First-principles data

AgScF6 (P21/c)
functional: r2SCAN+rVV10
unit cell volume (16 atoms): 218.7 Å³

BeCd<sub>2</sub>Te<sub>3</sub> (Cmc2<sub>1</sub>, #36)
functional: r2SCAN+D3(BJ)-ATM
unit cell volume (24 atoms): 718.2 Å³

InAl2P3 (Imm2)
functional: GFN1-xTB (tight binding)
unit cell volume (12 atoms): 275.6 Å³
volume per atom: 22.97 Å³

AgCuPdSn (R3m, #160)
functional: r²SCAN
unit cell volume (hexagonal axes, 24 atoms): 391.3 Å³

Zn<sub>2</sub>SiGeAs<sub>4</sub> (Ama2, #40)
functional: SevenNet-l3i5 (machine-learned potential)
unit cell volume: 738.7 Å³
number of formula units Z: 4

LaTiAg<sub>6</sub> (C2/m, #12)
functional: r²SCAN
unit cell volume (128 atoms): 2545 Å³

rock-salt AgBr
functional: SCAN
unit cell volume: 193.0 Å³
number of atoms in the cell: 8

BaSrZr<sub>2</sub>S<sub>6</sub> (P-6m2, #187)
functional: MACE-MPA-0 (machine-learned potential)
unit cell volume: 258.8 Å³
number of atoms in the cell: 10